Computed values

TaNbVW9 [Imm2, No. 44]
functional: HSE06
calculated band gap: 0.00 eV

Cs2TiBr4Cl2 [C2/m]
functional: HSE06
calculated band gap: 2.75 eV